formula  functional  remark  result
a-Ge0.29S0.287Te0.183Si0.16Sb0.08  a learned potential  -  dens. 3.759 g cm⁻³; number density of atoms 33.355 atoms/nm³; MCN 3.028
a-La0.76Zr0.24Ox  r2SCAN+rVV10  a learned potential made the glass  dens. 6.030 g cm⁻³; Young's modulus of elasticity 85.928 GPa; average coordination number of the cations 6.460; average bond length d_avg 2.393 Å; per-atom formation energy -3.691 eV per atom